Crystal, Space group, Functional, Result
tetragonal barium cadmium telluride BaCd3Te4, "P4/mmm, tetragonal", GGA-PBEsol, cell volume 250.8 Å³; number of formula units Z 1; volume per atom 31.36 Å³
trigonal strontium niobium oxide Sr5Nb4O15, "P-3c1, trigonal", LDA, cell volume 610.1 Å³; number of atoms in the cell 48; volume per atom 12.71 Å³
trigonal Al6P3As2Sb, "P3m1, trigonal", rSCAN, cell volume 271.5 Å³; number of atoms in the cell 12
KPrS2, R-3m, MACE-MPA-0 (machine-learned potential), "cell volume (hexagonal axes, Z = 3) 345.1 Å³"
orthorhombic rubidium cadmium zinc oxide Rb2CdZn5O7, "Pmn21, orthorhombic", r2SCAN+rVV10, cell volume 413.4 Å³; number of formula units Z 2
monoclinic rubidium tetraperoxomolybdate(VI), "P21/c, monoclinic", r2SCAN+rVV10, cell volume (Z = 4) 679.8 Å³
tetragonal As2Te, "P4/nmm, tetragonal", LDA, cell volume (Z = 2) 145.8 Å³
tetragonal barium aluminum titanium oxide BaAl2TiO6, "I-42m, tetragonal", PBEsol+U, cell volume 211.2 Å³; number of formula units Z 2